First-principles data

Formula; Symmetry; Case; Method; Remark; Result
Ca2VO4Cl; Pbcm; Cl-on-O antisite, 8e Wyckoff site, (x, y, z) = (0.46, 0.23, 0.62); r2SCAN with HSE06 band edges; further charges may be stable; "unpaired electrons (charge +1) 0.00; unpaired electrons (charge 0) 1"
shandite Co3InSnS2; -; Co vacancy; r2SCAN with HSE06 band edges; further charges may be stable; "unpaired electrons (charge -1) 2; unpaired electrons (charge -2) 1"
BaLu2O4; Pnma; Zr substituting for Lu, Wyck. 4c, x/a = 0.08, y/b = 0.25, z/c = 0.89; r2SCAN with HSE06 band edges; further charges may be stable; "unpaired electrons (charge +1) 0.00; unpaired electrons (charge 0) 1"
Ba2TiSnO6; Fm-3m; Fe substituting for Sn; r2SCAN with HSE06 band edges; further charges may be stable; "unpaired electrons (charge +3) 5; unpaired electrons (charge +2) 4; unpaired electrons (charge +1) 3; unpaired electrons (charge -1) 5; unpaired electrons (charge -2) 4"